Computed values

Task: estimate the DFT-r2SCAN result for Pd8Ga2Te in Immm.
Answer: Pd-4d N(E<sub>F</sub>) per eV per Pd atom 0.29, Ga-4s N(E<sub>F</sub>) per eV per Ga atom 0.064, Ga-4p N(E<sub>F</sub>) per eV per Ga atom 0.28, Te-5s N(E<sub>F</sub>) per eV per Te atom 0.049 and Te-5p N(E<sub>F</sub>) per eV per Te atom 0.63

Q: What does DFT-r2SCAN give for CuPN2 in I-42d?
A: The average vibrational frequency of the copper atoms is 129 cm^-1, the average vibrational frequency of the phosphorus atoms is 549 cm^-1 and the average vibrational frequency of the nitrogen atoms is 648 cm^-1.

Task: estimate the DFT (LDA) result for PdNiO2 in R-3m (+0.5% biaxial strain in the (0001) plane).
Answer: average volume per atom 10.2 Å3/atom

Task: estimate the DFT-r2SCAN result for Ca<sub>3</sub>Al<sub>11</sub> in Immm.
Answer: average volume per atom 20.2 Å3/atom

Q: What does DFT-HSE06 give for a defect pair of a Ga-on-As antisite defect and substitutional In on the Ga site (Ga<sub>As</sub>–In<sub>Ga</sub>) in cubic gallium monoarsenide?
A: The net spin magnetic moment m<sub>s</sub> at defect charge -1 is 1 μ_B and the net spin magnetic moment m<sub>s</sub> at defect charge -2 is 0 μ_B.

Task: estimate the DFT-r2SCAN result for Y<sub>2</sub>Cu<sub>2</sub>Au in P4/mbm.
Answer: interband ε<sub>2</sub> at 3 eV 7.0 and interband ε<sub>2</sub> at 5 eV 6.5

Q: What does DFT-r2SCAN give for Ti<sub>4</sub>Zn<sub>3</sub> in P6/mmm?
A: The ε<sub>1</sub> at 633 nm is -3.3 and the ε″(633 nm) is 22.

Task: estimate the r2SCAN+rVV10 result for bismuthyl iodate in Pca2<sub>1</sub>.
Answer: mean onsite force constant of the bismuth atoms 164 N/m, mean onsite force constant of the iodine atoms 562 N/m and mean onsite force constant of the oxygen atoms 176 N/m

Task: estimate the DFT-HSE06 result for scandium monosulphide in P6<sub>3</sub>/mmc.
Answer: D(E) averaged from about 0.4 eV below to about 0.4 eV above E<sub>F</sub> 0.329 states/eV per atom

Task: estimate the DFT-r2SCAN result for La<sub>2</sub>PdAg in P2<sub>1</sub>/m.
Answer: heat of formation -0.54 eV atom⁻¹

Q: What does DFT-r2SCAN give for L12 TiZn<sub>3</sub> in Pm-3m?
A: The density of states at the Fermi energy is 0.62 per eV per atom.

Task: estimate the r2SCAN, against HSE06's band edges result for substitutional B on the Si site (B<sub>Si</sub>) in alpha-dimagnesium silicate.
Answer: acceptor level above the VBM 2.57 eV, depth ΔE of the deepest defect level from the closer of E<sub>c</sub> and E<sub>v</sub> 2.57 eV, defect luminescence band maximum 2.56 eV and classical carrier capture barrier ΔE<sub>b</sub> 1.04 eV

Task: estimate the DFT-r2SCAN result for NaAlH<sub>3</sub>BP<sub>2</sub>O<sub>10</sub> in C2/c.
Answer: EFG tensor eigenvalue V<sub>zz</sub> for P 3.21 ×10²¹ V/m² and EFG asymmetry parameter η at the P site 0.51

Task: estimate the DFT-r2SCAN result for KMgP in P4/nmm.
Answer: average partial charge on potassium by Bader partitioning 0.75 e, average partial charge on magnesium by Bader partitioning 1.60 e and average partial charge on phosphorus by Bader partitioning -2.35 e

Task: estimate the r2SCAN+rVV10 result for trigonal iron thiogallate (antiferromagnetic order between adjacent (10-10) planes).
Answer: largest atomic spin magnetic moment 3.431 μ_B

Q: What does DFT-r2SCAN give for Cu5ZnIn2 in P4/mmm?
A: The density of states at the Fermi energy is 0.22 per eV per atom.